ZrNb5C6 (C2/m) by r²SCAN, harmonic => ratio of the lowest phonon gap's upper edge to its lower (1 if there is no gap) by r2SCAN 1.9, zero-point energy by r2SCAN 69.7 meV per atom, vibrational entropy at 298 K by r2SCAN 217 J/(mol K)
Sr4SbNTe (Cmcm, #63) by r²SCAN+rVV10 => isochoric heat capacity (50 K) 80.5 J/(mol K), isochoric heat capacity (100 K) 129.5 J/(mol K), isochoric heat capacity (200 K) 157.5 J/(mol K), isochoric heat capacity (298 K) 165.9 J/(mol K), isochoric heat capacity (600 K) 172.2 J/(mol K), isochoric heat capacity (1000 K) 173.6 J/(mol K)
Rb3TaS4 (Pnma) by r²SCAN+rVV10 => isochoric heat capacity (50 K) 92.8 J/(mol K), isochoric heat capacity (100 K) 140.0 J/(mol K), isochoric heat capacity (200 K) 173.6 J/(mol K), isochoric heat capacity (298 K) 185.6 J/(mol K), isochoric heat capacity (600 K) 196.0 J/(mol K), isochoric heat capacity (1000 K) 198.4 J/(mol K)
Bi2In2Mg (Cm, #8) by r²SCAN+rVV10 => energy above hull 86 meV/atom, cohesive energy 2.48 eV/atom, states at Fermi level 0.24 per eV per atom, unenhanced Sommerfeld coefficient 2.80 mJ/(mol K²), density 7.35 g/cm³, formation energy with spin-orbit coupling -0.031 eV/atom
Al5Ga2Ca2 (P4/mmm, #123) by r2SCAN => energy above hull 86 meV/atom, cohesive energy 3.35 eV/atom, states at Fermi level 0.31 per eV per atom, unenhanced Sommerfeld coefficient 6.57 mJ/(mol K²), density 3.32 g/cm³
Cu2SrO3 (Cmmm, #65) by r2SCAN => vibrational entropy (50 K) 9.6 J/(mol K), vibrational entropy (100 K) 37.8 J/(mol K), vibrational entropy (200 K) 95.4 J/(mol K), vibrational entropy (298 K) 141.6 J/(mol K), vibrational entropy (600 K) 235.8 J/(mol K), vibrational entropy (1000 K) 310.2 J/(mol K)
Ti2AlNi4Li5O12 (C2, #5) by harmonic phonons (r²SCAN, with PBEsol+U's Born charges) => ratio of the lowest phonon gap's upper edge to its lower (1 if there is no gap) by r2SCAN 1, zero-point energy by r2SCAN 70.5 meV per atom, vibrational entropy at 298 K by r2SCAN 372 J/(mol K), harmonic heat capacity at 298 K by r2SCAN 449 J/(mol K), harmonic heat capacity per volume at 298 K by r2SCAN 3.64 MJ/(m³·K)
Pt4Pd6LiAu (I4/mmm) by PBEsol+DMFT => electronic heat capacity coefficient γ 40.36 mJ/(mol K²)